{"formula": "RbTaWN₄", "sg": "Pc, no. 7", "xc": "r2SCAN", "magnetic moment [μB per formula unit]": 0.00}
{"formula": "SbBrF₂", "sg": "P2₁/c, no. 14", "xc": "r2SCAN+D4", "total spin moment [μB per formula unit]": 0.00}
{"formula": "NaMg₂AlO₄", "sg": "Pmn2₁, no. 31", "xc": "HSE06", "total magnetic moment [μB per formula unit]": 0.00}
{"formula": "Mn₂CrAl", "sg": "P4/mmm, no. 123", "xc": "r2SCAN", "magnetic moment [μB per formula unit]": 4.1}
{"formula": "MnCo₂CuN", "sg": "P4/mmm, no. 123", "xc": "HSE06", "total spin moment [μB/formula unit]": 7.33}
{"formula": "Pb2Sb3O9Cl", "sg": "R-3", "xc": "HSE06+D3", "net magnetisation [μB per formula unit]": 0.00}
{"formula": "O3-NaTiO₂", "sg": "R3̄m, no. 166", "xc": "r2SCAN", "remark": "the magnetic order is undecided", "magnetic moment per formula unit [μB]": 0.00}
{"formula": "GdCuOSe", "sg": "P4/nmm, no. 129", "xc": "r2SCAN", "net magnetic moment [μB/formula unit]": 0.00}
{"formula": "AgAuV2Mo2O12", "sg": "P2/c", "xc": "r2SCAN+U", "net magnetisation [μB per formula unit]": 0.00}
{"formula": "Cd₄PTe₂I", "sg": "Pmn2₁, no. 31", "xc": "r2SCAN+rVV10", "magnetic moment [μB per formula unit]": 0.00}
{"formula": "GdPtTl", "sg": "Pnma, no. 62", "xc": "PBE+U", "remark": "another spin order may be lower", "net moment [μB/formula unit]": 7.27}
{"formula": "CsYZnTe₃", "sg": "Cmcm, no. 63", "xc": "r2SCAN+rVV10", "magnetic moment [μB per formula unit]": 0.00}
{"formula": "CoNi₅Pd₂", "sg": "Immm, no. 71", "xc": "r2SCAN", "magnetic moment [μB/formula unit]": 6.13}
{"formula": "Na₃PaF₈", "sg": "I4/mmm, no. 139", "xc": "r2SCAN", "net moment per formula unit [μB]": 0.00}
{"formula": "NaVSi2O6", "sg": "C2/c", "xc": "r2SCAN+U", "magnetic moment per formula unit [μB]": 0.00}
{"formula": "ferroelectric orthorhombic ZrO₂", "xc": "r2SCAN", "net magnetic moment [μB per formula unit]": 0.00}